{"compound": "MgPd₅As", "space_group": "P4/mmm, tetragonal", "method": "r²SCAN", "magnitude of e²qQ/h at the As site [MHz]": 7.37, "highest As NQR frequency [MHz]": 3.69}
{"compound": "NiPt₆Ga", "space_group": "P4/mmm, tetragonal", "method": "r²SCAN", "magnitude of e²qQ/h at the Ga site [MHz]": 2.21, "highest Ga NQR frequency [MHz]": 1.24}
{"compound": "BiGa₂O₂(AsO₄)", "space_group": "C2/c, monoclinic", "method": "r²SCAN", "magnitude of e²qQ/h at the Ga site [MHz]": 30.3, "highest Ga NQR frequency [MHz]": 16.4, "electric field gradient (EFG) Vzz at arsenic nuclei [×10²¹ V/m²]": -27.3, "As-site field-gradient asymmetry parameter": 0.39, "magnitude of e²qQ/h at the As site [MHz]": 205, "highest As NQR frequency [MHz]": 105}
{"compound": "RbZnIF₂", "space_group": "Cmcm, orthorhombic", "method": "r2SCAN+rVV10", "magnitude of e²qQ/h at the Zn site [MHz]": 8.81, "highest Zn NQR frequency [MHz]": 2.47, "electric field gradient (EFG) Vzz at iodine nuclei [×10²¹ V/m²]": 35.3, "I-site field-gradient asymmetry parameter": 0.01, "magnitude of e²qQ/h at the I site [MHz]": 587, "highest I NQR frequency [MHz]": 176}
{"compound": "3R beta-CuSCN", "method": "r²SCAN", "magnitude of e²qQ/h at the S site [MHz]": 36.0, "highest S NQR frequency [MHz]": 18.0}
{"compound": "Rh₂NiGe", "space_group": "Fmmm, orthorhombic", "method": "r²SCAN", "magnitude of e²qQ/h at the Ge site [MHz]": 5.79, "highest Ge NQR frequency [MHz]": 0.952}
{"compound": "Sc₂Zr₂Zn", "space_group": "I4/mmm, tetragonal", "method": "r²SCAN", "magnitude of e²qQ/h at the Zr site [MHz]": 1.10, "highest Zr NQR frequency [MHz]": 0.331, "electric field gradient (EFG) Vzz at zinc nuclei [×10²¹ V/m²]": -2.28, "Zn-site field-gradient asymmetry parameter": 0.00, "magnitude of e²qQ/h at the Zn site [MHz]": 6.73, "highest Zn NQR frequency [MHz]": 2.02}
{"compound": "RbGdSiSe4", "space_group": "P21", "method": "r2SCAN+rVV10", "magnitude of e²qQ/h at the Gd site [MHz]": 219, "highest Gd NQR frequency [MHz]": 119, "electric field gradient (EFG) Vzz at silicon nuclei [×10²¹ V/m²]": -0.82, "Si-site field-gradient asymmetry parameter": 0.64}
{"compound": "ordered Zr₀.₅Ti₀.₅AuGe₂", "space_group": "P4mm, tetragonal", "method": "r²SCAN", "magnitude of e²qQ/h at the Ti site [MHz]": 7.07, "highest Ti NQR frequency [MHz]": 1.52}
{"compound": "ordered NbSI₀.₅Br₀.₅", "space_group": "Imm2, orthorhombic", "method": "r2SCAN+rVV10", "magnitude of e²qQ/h at the Br site [MHz]": 95.6, "highest Br NQR frequency [MHz]": 47.8}
{"compound": "Ca₂NiCoN₂", "space_group": "P4₂/mnm, tetragonal", "method": "r²SCAN", "magnitude of e²qQ/h at the Ni site [MHz]": 12.2, "highest Ni NQR frequency [MHz]": 6.23, "electric field gradient (EFG) Vzz at cobalt nuclei [×10²¹ V/m²]": 1.33, "Co-site field-gradient asymmetry parameter": 0.13, "magnitude of e²qQ/h at the Co site [MHz]": 13.5, "highest Co NQR frequency [MHz]": 2.90}
{"compound": "SrLaNi₂", "space_group": "Amm2, orthorhombic", "method": "r²SCAN", "magnitude of e²qQ/h at the La site [MHz]": 44.8, "highest La NQR frequency [MHz]": 9.38}